First-principles data

We ran r²SCAN+rVV10 on Ti3N4 (space group Pm-3m) and found that its volume of the conventional unit cell (Z = 1) is 70.63 Å³.

We ran PET-MAD-S 1.6 (machine-learned potential) on ZrOSe (space group No. 129) and found that its unit cell volume is 90.51 Å³, its number of formula units Z is 2 and its volume per atom is 15.09 Å³.

When NiCo2S4 (space group Fd-3m) is calculated with DFT (PBEsol), the unit-cell volume (56 atoms) is 777.7 Å³.

We ran DFT (PBEsol) on Mg2CdZn2Se5 (space group No. 119) and found that its conventional cell volume is 498.9 Å³, its number of formula units Z is 2 and its volume per atom is 24.94 Å³.